Calculated properties

r2SCAN gives Ge₃La₃Ru (space group Cmcm) (remark: the magnetic order is undecided) a net magnetic moment of 0.45 μB/formula unit.
r2SCAN+rVV10 gives O₂Te (space group P2₁) a net magnetic moment of 0.00 μB/formula unit.
r2SCAN+rVV10 predicts that Cu₂PbSe₂Te (space group Cmc2₁) has a net magnetic moment of 0.00 μB/formula unit.
r2SCAN gives IrZr₂ (space group I4/mcm) a net magnetic moment of 0.00 μB/formula unit.
r2SCAN gives Al₂As₂TeZn (space group C222₁) a net magnetic moment of 0.00 μB/formula unit.
r2SCAN+rVV10 gives Ba₁₂In₃O₄ (space group Im3̄) a net magnetic moment of 0.00 μB/formula unit.
HSE06 predicts that FePt₃ (space group P4/mmm) has a net magnetic moment of 0.27 μB/formula unit.
r2SCAN+rVV10 predicts that P₃S₃Zn (space group P1̄) has a net magnetic moment of 0.00 μB/formula unit.
r2SCAN gives Ruddlesden-Popper Co₂O₇Sr₃ (remark: the magnetic order is undecided) a net magnetic moment of 0.00 μB/formula unit.
PBE gives Co₂Fe₂Ni (space group I4mm) (remark: another spin order may be lower) a net magnetic moment of 8.93 μB/formula unit.
r2SCAN+rVV10 predicts that O₅Sn₃Ti (space group R3) has a net magnetic moment of 0.00 μB/formula unit.
r2SCAN gives As₂KLiSi (space group Fddd) a net magnetic moment of 0.00 μB/formula unit.
PBEsol predicts that Co₆Rh (space group C2/m) (remark: another spin order may be lower) has a net magnetic moment of 10.46 μB/formula unit.
r2SCAN predicts that Gd₃O₇Tc (space group Cmcm) (remark: the magnetic order is undecided) has a net magnetic moment of 0.00 μB/formula unit.
PBEsol gives MgMnTe₂ (space group P3m1) (remark: other calculations of this phase find no net moment) a net magnetic moment of 5.00 μB/formula unit.
r2SCAN gives SnU (space group R3̄m) (remark: another spin order may be lower) a net magnetic moment of 2.31 μB/formula unit.
PBEsol+U gives Ba₂CuO₆U (space group I4/mmm) (remark: other calculations of this phase find no net moment) a net magnetic moment of 1.00 μB/formula unit.
r2SCAN gives O₆RuSr₃ (space group R3̄) a net magnetic moment of 2.0 μB/formula unit.
PBE gives In₆Pt₃Rh₂ (space group P4/mmm) a net magnetic moment of 0.00 μB/formula unit.
r2SCAN+U predicts that β'-Mo₃O₁₂Sm₂ (remark: 4f moments left out) has a net magnetic moment of 0.00 μB/formula unit.
r2SCAN predicts that FIK₂ (space group P4/nmm) has a net magnetic moment of 0.00 μB/formula unit.
TM predicts that Co₃Ni₃Pd₂ (space group P3m1) (remark: another spin order may be lower) has a net magnetic moment of 8.01 μB/formula unit.
r2SCANh gives Ge₁₁N₁₆Ti (space group Pm) a net magnetic moment of 0.00 μB/formula unit.
r2SCAN gives Tc2Os3C (space group P-3m1) a net magnetic moment of 0.00 μB/formula unit.